PET-OMAD-S (machine-learned potential) gives Ga₅In₂P₇ [R3m] a conventional cell volume (hexagonal axes) of 907.0 Å³ and a number of formula units Z of 3.
r2SCAN predicts that chalcopyrite SnZnP₂ [I4̄2d] has a unit-cell volume of 361.6 Å³ and a number of atoms in the cell of 16.
PBE+U predicts that NiCr₃Na₄O₈ [P2/m] has a unit-cell volume (Z = 1) of 170.6 Å³ and a volume per atom of 10.66 Å³.
r2SCAN+U gives delafossite CrAgO₂ a unit-cell volume (hexagonal axes) of 144.2 Å³ and a number of formula units Z of 3.
r2SCAN gives ordered Hg₀.₂₅Zn₀.₇₅Se [P4̄m2] a cell volume V of 193.9 Å³, a number of atoms in the cell of 8 and a volume per atom of 24.23 Å³.
r2SCAN+rVV10 gives AlInSe₂ [P1̄] a conventional cell volume of 213.9 Å³ and a number of formula units Z of 2.
LDA predicts that GaRhRuTa [F4̄3m] has a volume of the unit cell (16 atoms) of 227.5 Å³ and a volume per atom of 14.22 Å³.
PBEsol gives ordered Hf₀.₅Zr₀.₅O₂ [Pmmn] a unit cell volume (12 atoms) of 132.2 Å³.
r2SCAN predicts that PdTiGe [P6̄2m] has a unit cell volume of 139.9 Å³ and a number of atoms in the cell of 9.
r2SCAN predicts that BiNa [P4/mmm] has a volume of the conventional unit cell of 56.67 Å³ and a number of formula units Z of 1.
r2SCAN+rVV10 predicts that BiPbO₂Cl [P4/mmm] has a unit-cell volume (Z = 2) of 191.2 Å³.
MS-B86bl predicts that RuWNbC₃ [Amm2] has a unit cell volume (12 atoms) of 125.7 Å³.
r2SCAN gives Li8Al8TiO18 [C2/m] a cell volume of 588.0 Å³ and a number of formula units Z of 2.
LDA predicts that FeCoAs [P-62m] has a unit-cell volume of 103.9 Å³ and a number of formula units Z of 3.
r2SCAN predicts that PuOF [P4/nmm] has a cell volume of 90.12 Å³, a number of formula units Z of 2 and a volume per atom of 15.02 Å³.
HSE06+D3 predicts that MoNaSe₂ [P1̄] has a unit cell volume of 296.5 Å³ and a number of atoms in the cell of 16.
PET-MAD-S 1.6 (machine-learned potential) gives Sc₂KF₇ [Cmmm] a unit cell volume (20 atoms) of 279.8 Å³.
PET-OMat-S (machine-learned potential) gives zinc blende CdO a cell volume V (8 atoms) of 136.8 Å³.
PBEsol predicts that Cu3AsS4 [Amm2] (remark: doubtful: it relaxed to a cell whose proportions differ from the given one's by over 8%) has a cell volume V (Z = 2) of 290.0 Å³ and a volume per atom of 18.13 Å³.
r2SCAN predicts that AlGeP [R3m] has a unit cell volume (hexagonal axes, 18 atoms) of 384.8 Å³ and a volume per atom of 21.38 Å³.
r2SCAN predicts that CaMg6Zn3 [P63mc] has a volume of the unit cell of 441.8 Å³ and a number of atoms in the cell of 20.
r2SCAN gives La₂Te₃ [Fddd] a conventional cell volume (Z = 16) of 3355 Å³ and a volume per atom of 41.94 Å³.
PET-OMat-S (machine-learned potential) predicts that SrCu3Ge4O12 [Im-3] has a cell volume of 399.9 Å³ and a number of atoms in the cell of 40.
HSE06 gives In₁₂SeS₃ [R3̄m] a unit cell volume (hexagonal axes) of 1245 Å³ and a number of formula units Z of 3.